According to DFT-r2SCAN, LuPdCuCd in F-43m has a volume-normalised absorption cross-section of a small spherical particle in water over 400–700 nm of 40 μm²/μm³ and a volume-normalised absorption cross-section of a small spherical particle in water over 700–1350 nm of 1.7 μm²/μm³.